crystal, symmetry, theory, remark, result
hexagonal tantalum phosphide, "P-6m2, no. 187", PET-OMat-S (machine-learned potential), -, cell volume V (2 atoms) 31.87 Å³; volume per atom 15.94 Å³
cubic N8Si5Zr, "F-43m, no. 216", SevenNet-0+D3(BJ) (machine-learned potential), -, cell volume V 518.3 Å³; number of atoms in the cell 56
monoclinic CuS4V2, "Cm, no. 8", DFT (r2SCAN), -, cell volume V (28 atoms) 492.5 Å³
rhombohedral Co9Dy2Ga5Y2, "R-3m, no. 166", DFT (PBE), -, cell volume V (hexagonal axes) 816.5 Å³; number of formula units Z 3
monoclinic Cl4F4Si3, "Cc, no. 9", r2SCAN+rVV10, -, cell volume V 972.0 Å³; number of formula units Z 4; volume per atom 22.09 Å³
Bi3S3Se2, I4/mmm, DFT-LDA, doubtful: it relaxed to a cell whose proportions differ from the given one's by over 8%, cell volume V (Z = 4) 765.0 Å³; volume per atom 23.91 Å³
Rb2SiBrI5, I4mm, DFT-LDA, -, cell volume V 631.8 Å³; number of atoms in the cell 18
tetragonal BrCl4InSn2, "I4/mcm, no. 140", DFT (r2SCAN), -, cell volume V (Z = 4) 963.5 Å³
CrPt7, P-1, DFT (r2SCAN), -, cell volume V 120.5 Å³; number of formula units Z 1; volume per atom 15.06 Å³
monoclinic Nb2Se, "C2/m, no. 12", GFN1-xTB (tight binding), -, cell volume V 440.1 Å³; number of atoms in the cell 24
Ba3Mo2O9, R-3c, r2SCAN+U, -, "cell volume V (hexagonal axes, Z = 6) 1240 Å³"
monoclinic Cl4MgTi, "P2/c, no. 13", r2SCAN+rVV10, -, cell volume V 266.0 Å³; number of formula units Z 2
orthorhombic BrCu3I2, "Imm2, no. 44", PET-OMat-S (machine-learned potential), -, cell volume V (12 atoms) 315.5 Å³
trigonal CNNb2, "P3m1, no. 156", PET-OMat-S (machine-learned potential), -, cell volume V (Z = 1) 55.91 Å³
monoclinic MgSe3Zn2, "Cc, no. 9", HSEsol, -, cell volume V 563.5 Å³; number of formula units Z 4; volume per atom 23.48 Å³
CsRbSeF6, P3m1, DFT (PBEsol), -, cell volume V 161.2 Å³; number of atoms in the cell 9
K2S3, Cmc21, DFT (PBEsol), -, cell volume V (20 atoms) 522.0 Å³
orthorhombic C2Gd2Re, "Pnma, no. 62", PBE+U, -, cell volume V (20 atoms) 346.0 Å³; volume per atom 17.30 Å³
monoclinic Au2CuInSn4, "P2/m, no. 10", DFT (PBEsol), -, cell volume V (8 atoms) 183.9 Å³
hexagonal GeMnTi6, "P-6m2, no. 187", DFT (r2SCAN), -, cell volume V (8 atoms) 129.5 Å³
orthorhombic SeTe2V3, "Pmmn, no. 59", r2SCAN+rVV10, -, cell volume V (12 atoms) 289.4 Å³; volume per atom 24.12 Å³
tetragonal MgSc2Zn2, "P4/mbm, no. 127", DFT (r2SCAN), -, cell volume V 196.2 Å³; number of formula units Z 2
Ca6MgCu22, Fm-3m, BEEF-vdW, -, cell volume V 1956 Å³; number of formula units Z 4
orthorhombic NiScSi2, "Cmcm, no. 63", r2SCAN+rVV10, -, cell volume V 233.9 Å³; number of atoms in the cell 16
rhombohedral magnesium nitride chloride, "R-3m, no. 166", PET-OMat-S (machine-learned potential), -, cell volume V (hexagonal axes) 171.9 Å³; number of atoms in the cell 12
orthorhombic Co7Fe2Si3, "Immm, no. 71", DFT (PBEsol), -, cell volume V (24 atoms) 254.2 Å³
orthorhombic La2N3V, "Immm, no. 71", DFT (r2SCAN), -, cell volume V (12 atoms) 183.6 Å³
cubic Li4Nb3Ti, "Im-3m, no. 229", DFT (PBEsol), -, cell volume V (16 atoms) 237.2 Å³
monoclinic Ag3O4Ta, "C2/c, no. 15", DFT (r2SCAN), -, cell volume V 495.0 Å³; number of atoms in the cell 32; volume per atom 15.47 Å³
TiTaC, Imma, PET-OMAD-S (machine-learned potential), -, cell volume V 320.5 Å³; number of atoms in the cell 24
HfZr2CN2, P-3m1, DFT (r2SCAN), -, cell volume V 73.51 Å³; number of formula units Z 1
trigonal AlCsN5Si2Ta, "P3, no. 143", r2SCAN+rVV10, -, cell volume V 549.3 Å³; number of atoms in the cell 30